Simulation summary

SevenNet-0 (machine-learned potential) gives Ir2PtPd2Ni3Si4 (Pm) a cell volume V (Z = 1) of 159.3 Å³. r2SCAN meta-GGA gives the nickel antimonide Ni3Sb (P63/mmc) a cell volume V of 100.5 Å³ and a number of formula units Z of 2. r2SCAN meta-GGA predicts that the lithium hafnium nitride Li2HfN2 (P-3m1) has a cell volume V of 49.40 Å³, a number of atoms in the cell of 5 and a volume per atom of 9.880 Å³. r2SCAN meta-GGA predicts that the Mg-Ti-Ir compound Mg2Ti2Ir3 (R-3m) has a cell volume V (hexagonal axes) of 350.9 Å³ and a number of atoms in the cell of 21. DFT (PBEsol) gives K2Sb2HfS6 (P-3) a cell volume V of 289.7 Å³ and a number of formula units Z of 1. DFT (PBE) gives GeSnO4 (P63) a cell volume V of 254.2 Å³ and a number of formula units Z of 2. DFT (PBEsol) gives spinel CdIn2O4 (Fd-3m) a cell volume V (56 atoms) of 776.4 Å³ and a volume per atom of 13.86 Å³. r2SCAN+rVV10 gives H2SSi (C2/m) a cell volume V of 240.3 Å³, a number of formula units Z of 4 and a volume per atom of 15.02 Å³. r2SCAN meta-GGA gives the yttrium gallium molybdenum oxide Y3Ga3Mo2O12 (Ia-3d) a cell volume V (160 atoms) of 1952 Å³. MACE-MPA-0 (machine-learned potential) gives the uranium molybdenum carbide UMoC2 (Pnma) a cell volume V (Z = 4) of 202.1 Å³. vdW-DF-cx gives Hg3ZnTe4 (R3m) a cell volume V (hexagonal axes) of 799.8 Å³ and a number of atoms in the cell of 24. DFT (PBEsol) predicts that AlPt (Pmma) has a cell volume V of 57.29 Å³ and a number of atoms in the cell of 4.